According to HSE06, on the structure from r²SCAN, ilmenite NaSbO3 [R-3] has an electronic permittivity in HSE06 of 3.01.

At the HSE06, on the structure from r²SCAN level, Cs2 N12 Zn1 [No. 29] shows an electronic permittivity in HSE06 of 2.60.

At the HSE06, on the structure from r²SCAN level, B1 Cu1 S2 [No. 122] shows an electronic permittivity in HSE06 of 6.88.

At the HSE06, on the structure from r²SCAN+rVV10 level, NaBeAs [P63/mmc] shows an electronic permittivity in HSE06 of 7.10.